Simulation summary

Task: estimate the r2SCAN+rVV10 result for osmium-189 Mössbauer spectra of Cs2OsI2Cl4 (I4/mmm).
Answer: isomer shift δ at the Os site referred to the iridium-189 source 0.97 mm/s

Task: estimate the r²SCAN result for triclinic K<sub>4</sub>P<sub>4</sub>O<sub>12</sub>·2H<sub>2</sub>O (P-1).
Answer: Pugh's ductility index (B/G) 2.53, longitudinal speed of sound 4.20 km/s, transverse acoustic velocity 2.14 km/s, mean sound velocity v<sub>m</sub> 2.39 km/s, T<sub>D</sub> 295 K and minimum lattice thermal conductivity 0.81 W/(m·K)